Simulation summary

Calculations on Ti4GaAlN2 (P-6m2) with DFT-r2SCAN yield a density ρ of 5.05 g/cm^3, a signed distance to the hull of all other phases (positive above) of 0 meV per atom, a cohesive energy of 5.65 eV atom⁻¹ and a density of states at the Fermi level of 0.44 per eV per atom.

With DFT-r2SCAN, we obtain for La5PtZn2 (Pbam) a nearest-neighbour bond length d(La–Pt) of 2.84 Å and a nearest-neighbour bond length d(La–Zn) of 3.10 Å.

Calculations on LiTl(100) [Pm-3m] on a ZrO2(11-1) [P21/c] substrate with r2SCAN+rVV10 (remark: this method failed a lab check: work of separation) yield a work per unit area to separate the interface into two free surfaces of 1.11 J m-2.

With DFT-r2SCAN, we obtain for monoclinic HfTeO5 (C2/c, no. 15) an electron effective mass of 0.57 m_0.